DFT results

r2SCAN meta-GGA gives forsterite (magnesium orthosilicate) a max. polar LO freq. of 1076 cm^-1.